Calculated properties

NaAg2OsBr8 (P2/m) was studied in r2SCAN+rVV10, where its unit cell volume equals 326.9 Å³, its number of atoms in the cell equals 12 and its volume per atom equals 27.24 Å³. HfC (No. 186) was studied in PET-OMat-S (machine-learned potential), where its cell volume (Z = 8) equals 254.4 Å³. Within HSE06, beta-Mg₂Si is found to have a cell volume (Z = 4) of 253.5 Å³. Within r2SCAN+rVV10, Bi₂Na (No. 191) is found to have a volume of the unit cell of 91.80 Å³ and a number of formula units Z of 1. Within LDA, cubic SrTiO3 (Pm-3m) is found to have a unit cell volume of 57.36 Å³ and a number of atoms in the cell of 5. C3Si5 (P3m1) was studied in GFN1-xTB (tight binding), where its volume of the conventional unit cell equals 108.8 Å³ and its number of atoms in the cell equals 8. BiHfBaNaO₆ (No. 119) was studied in r²SCAN, where its unit cell volume equals 284.3 Å³ and its number of atoms in the cell equals 20. Within r²SCAN, Ba6Au3Sb2As (Immm) is found to have a cell volume of 817.1 Å³ and a number of formula units Z of 2. Within GFN1-xTB (tight binding), Mo₂ZrS₈ (No. 12) (remark: doubtful: it relaxed to a cell whose proportions differ from the given one's by over 8%) is found to have a unit cell volume of 535.6 Å³ and a number of formula units Z of 2. Within HSE06, Cd₂PbRb₂Se₄ (No. 12) is found to have a cell volume V (Z = 2) of 575.5 Å³ and a volume per atom of 31.97 Å³. MoTi₂C₂Si (No. 186) was studied in rSCAN, where its volume of the unit cell (Z = 2) equals 141.8 Å³. Nb₅Ta (No. 12) was studied in HSE06, where its unit cell volume (Z = 2) equals 214.9 Å³ and its volume per atom equals 17.91 Å³. fluorite-type BaBr₂ (No. 225) was studied in PBEsol, where its unit cell volume (12 atoms) equals 438.3 Å³. Within r²SCAN, V6RuSi (Pm-3) is found to have a unit cell volume (Z = 1) of 104.5 Å³. Within PBEsol, NbTiSi₄ (No. 22) is found to have a unit cell volume of 338.4 Å³, a number of atoms in the cell of 24 and a volume per atom of 14.10 Å³. Within r²SCAN, Cs2BiReO6 (P-1) is found to have a unit cell volume (Z = 4) of 914.8 Å³. Within HSEsol, MgHg3Te4 (P-43m) is found to have a unit cell volume of 269.6 Å³ and a number of formula units Z of 1. MgHg6Te7 (R3m) was studied in PET-OMAD-S (machine-learned potential), where its cell volume (hexagonal axes, Z = 3) equals 1447 Å³. CdAl₅Ag₉ (No. 146) was studied in PET-OMAD-S (machine-learned potential), where its unit-cell volume (hexagonal axes, Z = 3) equals 809.8 Å³. chalcopyrite MgGeAs₂ was studied in r²SCAN, where its unit-cell volume (16 atoms) equals 394.4 Å³. CdCuCe (No. 189) was studied in PBEsol, where its unit-cell volume equals 185.1 Å³ and its number of atoms in the cell equals 9. V₂CP MAX phase was studied in LAK, where its conventional cell volume (Z = 2) equals 89.95 Å³. Hg₆SSe₅ (No. 8) was studied in Stillinger-Weber (force field), where its cell volume V equals 662.6 Å³, its number of atoms in the cell equals 24 and its volume per atom equals 27.61 Å³. Ag₂NaTlSe₂ (No. 164) was studied in HSE06, where its volume of the unit cell (Z = 1) equals 149.8 Å³ and its volume per atom equals 24.97 Å³.